compound	space group	case	method	remark	result
Zr3TaMn8	Cm	-	r2SCAN meta-GGA	-	logarithmic volume derivative of the magnetic moment 1.51; bulk modulus (K) 82.9 GPa
MgZnPbSnS4	P2/m	-	r2SCAN meta-GGA	-	cell volume per atom 21 Å³/atom
Li3AgTh2Te6	C2/m	-	r2SCAN+rVV10	-	centre of gravity of the occupied Te 5s states with respect to the top of the valence band -10.44 eV; electron occupation of the 5p subshell per tellurium atom 4.7; centre of gravity of the occupied Te 5p states with respect to the top of the valence band -2.06 eV
NiCo4VS8	R3m	-	r2SCAN meta-GGA	-	bulk modulus K 123 GPa
Fm-3m Rh(111)/Pnma YAlO3(110) interface, coincidence cell 3	-	-	r2SCAN+rVV10 with HSE06 band edges	this method failed a lab check: a barrier's change between two metals on one substrate	Ec − EF at the interface 3.92 eV; EF − Ev at the interface 3.43 eV
Y2Pd12As7	P-3	-	r2SCAN meta-GGA	-	electron occupation of the 4d subshell per yttrium atom 2.1; mean energy of the filled yttrium 4d states measured from the Fermi level -2.83 eV; electron occupation of the 4d subshell per palladium atom 9.2; mean energy of the filled palladium 4d states measured from the Fermi level -3.45 eV; electron occupation of the 4s subshell per arsenic atom 1.6; mean energy of the filled arsenic 4s states measured from the Fermi level -12.18 eV
Be4Te3Se	P-4m2	interstitial Se	r2SCAN with HSE06 band edges	further charges may be stable	transition level ε(0/-2) measured from the VBM 2.42 eV; transition level ε(0/-2) measured down from the CBM 0.20 eV
C6H3CsN2O6	P-1	negative charge carriers (e⁻)	r2SCAN + spin-orbit coupling	-	(S²σ/τ)_max at T = 300 K 7.8 ×10¹⁰ W/(m K² s); (S²σ/τ)_max at T = 600 K 7.5 ×10¹⁰ W/(m K² s); (S²σ/τ)_max at T = 900 K 6.2 ×10¹⁰ W/(m K² s)